Formula	Symmetry	Functional	Result
Pd3Zr2Si4	Cmce	r²SCAN	(ρλ)_max (worst transport axis) 37.4 ×10⁻¹⁶ Ω m²
Ba6OSe3S2	C2/m	r2SCAN+rVV10	electric field gradient V_zz at O -1.15 ×10²¹ V/m²; EFG asymmetry (O) 0.79; absolute value of eQV_zz/h at the oxygen nucleus 0.713 MHz; highest O NQR frequency 0.195 MHz; electric field gradient V_zz at S -0.64 ×10²¹ V/m²; EFG asymmetry (S) 0.48